Calculated properties

Q: What does PET-OMAD-S (machine-learned potential) give for the cesium chloride CsCl<sub>2</sub> in C2/m, no. 12?
A: The minimum optical phonon frequency ω<sub>min</sub> at the Γ point (imaginary modes negative) is 22.85 1/cm.

Task: estimate the DD-RSH-CAM with spin-orbit coupling result for LaSbO<sub>4</sub> in P2<sub>1</sub>/c, no. 14.
Answer: calculated DD-RSH-CAM minimum direct gap minus fundamental gap 0.20 eV